At the r2SCAN level, SrZrTaIr$_{2}$ (space group I$\bar{4}$m2) shows an imaginary part of the interband dielectric function at 0.5 eV of 49, an imaginary part of the interband dielectric function at 0.75 eV of 41, an imaginary part of the interband dielectric function at 1 eV of 24, an imaginary part of the interband dielectric function at 1.25 eV of 14, an imaginary part of the interband dielectric function at 1.5 eV of 13 and an imaginary part of the interband dielectric function at 2 eV of 13.

At the r2SCAN level, Ni$_{2}$NbPO$_{7}$ (space group Cm) (remark: not the ground state) shows an atomic volume of 12 Å³/atom.

According to r2SCAN+U, Sr9Co2Mn5O21 (space group C2/c) has a B/G of 1.84, a speed of sound (longitudinal) of 6.09 km/s, a shear-wave speed c$_{s}$ of 3.42 km/s, a mean sound speed of 3.80 km/s, a Debye temperature of 483 K and a κ$_{min}$ of 1.3 W m⁻¹ K⁻¹.

According to r2SCAN, ordered Co$_{3}$Si$_{0.5}$Ge$_{0.5}$ (space group Fm$\bar{3}$m) has an enthalpy of formation of 0.0 eV per atom.

According to HSE06+SOC, the CdS$_{0.25}$Te$_{0.75}$–CdTe heterointerface, (110) orientation, at the in-plane lattice constant of CdTe has a conduction-band edge of CdTe above that of CdS$_{0.25}$Te$_{0.75}$ of 0.395 eV, a valence-band edge of CdS$_{0.25}$Te$_{0.75}$ above that of CdTe of -0.089 eV, a calculated energy gap of CdS$_{0.25}$Te$_{0.75}$ of 0.961 eV and a calculated energy gap of CdTe of 1.266 eV.

At the r2SCAN and HSE06 level, Gd$_{3}$Lu$_{13}$O$_{24}$ (space group C2) shows a highest longitudinal-optic (LO) polar mode frequency of 621 cm⁻¹.

According to r2SCAN, Ti$_{2}$TaAl$_{3}$ (space group Cmmm) ([100] axis strained uniaxially by -2.4%) has a R at 589 nm of 50.20 %, a RI at 589 nm of 2.950, an Im(ñ) at 589 nm of 2.844, a RI at 193 nm of 2.164 and an Im(ñ) at 193 nm of 2.459.

At the r2SCAN level, LaRu$_{2}$Sn$_{2}$B (space group P4/mmm) shows an electron occupation of the 5d subshell per lanthanum atom of 2.3, a lanthanum 5d band centre (filled states only, Fermi level at zero) of -2.71 eV, an electron occupation of the 4f subshell per lanthanum atom of 0.2, a lanthanum 4f band centre (filled states only, Fermi level at zero) of -1.96 eV, an electron occupation of the 4d subshell per ruthenium atom of 7.4 and a ruthenium 4d band centre (filled states only, Fermi level at zero) of -2.95 eV.

According to r2SCAN, Hf2Fe (space group Fd-3m) has an electronic DOS at the Fermi energy of 0.63 per eV per atom.

According to r2SCAN, ScMo$_{2}$Fe$_{9}$ (space group R$\bar{3}$m) has a calculated band gap E$_{g}$ of 0.0 eV.

According to MS-PBEl, BaLuCuFeO$_{5}$ (space group P4mm) ([110] axis strained uniaxially by -0.75%) (remark: not the ground state) has a magnetic moment per atom of 0.5 μB per atom.

At the TASK level, Be$_{6}$As$_{2}$Se$_{3}$ (space group I$\bar{4}$m2) shows a calculated TASK band gap indirectness (E$_{dir}$ − E$_{g}$) of 0.10 eV.